Mg₂PbO₄ (C2/m) | TPSS | unit cell volume 173.5 Å³ | number of formula units Z 2 | volume per atom 12.39 Å³
CaBeF₄ (calcium tetrafluoroberyllate) (I4₁/a) | r2SCAN | unit cell volume (24 atoms) 259.4 Å³
RbMgAgTe₂ (I4̄m2) | r2SCAN | unit cell volume 322.6 Å³ | number of formula units Z 2
Sn₄AsI₅ (C2/m) | r2SCAN | volume of the conventional unit cell (Z = 2) 760.8 Å³